Computed values

monoclinic Sm₅As₂O₁₀Cl [C2/m, No. 12] by HSE06 (remark: 4f levels left out) -> calculated band gap 4.5 eV